We ran DD-RSH-CAM on the hydrogen self-interstitial in Na2CuH3 (Cmce) and found that its transition level above valence band (+1/0) is 2.06 eV, its transition level below conduction band (+1/0) is 2.74 eV, its transition level above valence band (0/-1) is 2.58 eV and its transition level below conduction band (0/-1) is 2.22 eV.
When F on Te's site in Zn3Te2Se (Cc) (site 4a at 0.38 0.08 0.14) is calculated with HSE06, the transition level above valence band (+1/-1) is 1.51 eV and the transition level below conduction band (+1/-1) is 0.71 eV.
When a potassium atom occupying an yttrium lattice site in C-type Y2O3 (Wyckoff site 8a, x = 0, y = 0, z = 0) is calculated with DD-RSH-CAM (remark: further charges may be stable), the transition level above valence band (-1/-2) is 2.48 eV and the transition level below conduction band (-1/-2) is 4.58 eV.
We ran DD-RSH-CAM on a magnesium-on-zinc antisite defect in ordered Mg0.5Hg0.25Zn0.25Se (I-42m) (remark: further charges may be stable) and found that its transition level above valence band (+2/0) is 0.26 eV and its transition level below conduction band (+2/0) is 2.50 eV.